Calculated properties

| Formula | Symmetry | Case | Theory | Remark | Formation energy with Fermi level in mid gap [eV] |
|---|---|---|---|---|---|
| InMg2N4Sb | Pmn21 | Vac_{Mg}, atomic chemical potentials pinned by the products of host decomposition | r²SCAN with HSE06 band edges | further charges may be stable | 5.02 |
| AgCuGa2Se4 | I-4 | Sr_{Ag}, optimal growth conditions for forming the defect | r²SCAN with HSE06 band edges | - | 1.69 |
| ordered Mg0.75Zn0.25S | P-43m | H_{i}, optimal growth conditions for forming the defect | r²SCAN with HSE06 band edges | - | 1.72 |
| MgHgS2 | P3m1 | Mg on Hg's site, in the growth that favours it most | r²SCAN with HSE06 band edges | - | -0.10 |
| ordered Cd0.2Zn0.8O | I-4m2 | Zn_{Cd}, optimal growth conditions for forming the defect | r²SCAN with HSE06 band edges | Its formation energy is below zero at every Fermi level, so either the crystal takes up this defect in bulk, or a competing phase that would limit it isn't listed | -0.23 |
| RbSn2(PO4)3 | R-3 | F on O's site, site 18f at 0.03 0.83 0.1, in the growth that favours it most | r²SCAN with HSE06 band edges | - | 0.22 |
| SrCuTeF | P4/nmm | N on Te's site, in the growth that favours it most | r²SCAN with HSE06 band edges | - | 3.34 |
| Ba3O18P4V2 | P-1 | Va_{Ba}, Wyckoff 2i, x = 0.42, y = 0.79, z = 0.41, at equilibrium with the decomposition phases | r²SCAN with HSE06 band edges | further charges may be stable | 3.14 |
| YGaS3 | Ama2 | interstitial H, in the growth that favours it most | r²SCAN+rVV10 with HSE06 band edges | - | 0.91 |
| Mg3N4SiSr | I41/a | Mg_{Sr}, optimal growth conditions for forming the defect | r²SCAN with HSE06 band edges | - | 1.27 |
| niobium iron antimonide | F-43m | Sn_{Sb}, optimal growth conditions for forming the defect | r²SCAN with HSE06 band edges | - | 0.32 |
| AuLaSSe2Sr | Cmcm | Vac_{Se}, optimal growth conditions for forming the defect | r²SCAN+rVV10 with HSE06 band edges | further charges may be stable | 1.94 |
| ordered In0.25Al0.75Sb | P-43m | Vac_{Sb}, optimal growth conditions for forming the defect | r²SCAN+rVV10 with HSE06 band edges | further charges may be stable | 2.87 |
| InScSe2 | R3m | Vac_{Se}, 3a site (0, 0, 0.6), most favorable growth conditions for the defect | r²SCAN+rVV10 with HSE06 band edges | further charges may be stable | 2.68 |
| stannite-type copper zinc germanium selenide | - | Vac_{Se}, optimal growth conditions for forming the defect | r²SCAN with HSE06 band edges | further charges may be stable | 1.71 |
| silver monofluorophosphate | C2/c | Vac_{F}, optimal growth conditions for forming the defect | r²SCAN with HSE06 band edges | - | 1.96 |
| InGaO3 | R-3 | interstitial O, in the growth that favours it most | r²SCAN with HSE06 band edges | - | 3.42 |
| zircon-type holmium arsenate | - | H_{i}, optimal growth conditions for forming the defect | r²SCAN with HSE06 band edges | - | 0.86 |
| Cl9In2Ta3 | C2/m | Vac_{In}, optimal growth conditions for forming the defect | r²SCAN+rVV10 with HSE06 band edges | further charges may be stable | -0.34 |
| F5GaMg | C2221 | Mg_{i}, optimal growth conditions for forming the defect | r²SCAN with HSE06 band edges | further charges may be stable | -1.33 |
| ordered In0.5Ga0.5As | I-42d | H_{i}, optimal growth conditions for forming the defect | r²SCAN+rVV10 with HSE06 band edges | further charges may be stable | 1.74 |
| palladium iodate | Pbca | F_{O}, equilibrated with the material's decomposition phases, lattice site 8c (0.24, 0.72, 0.29) | r²SCAN+rVV10 with HSE06 band edges | - | 1.00 |
| Bi2O2(SO4) | C2/c | interstitial Bi, in the growth that favours it most | r²SCAN with HSE06 band edges | - | 4.77 |
| As4CdIn4Se | R3m | Mg_{In}, 3a site (0, 0, 0.6), most favorable growth conditions for the defect | r²SCAN+rVV10 with HSE06 band edges | - | 0.64 |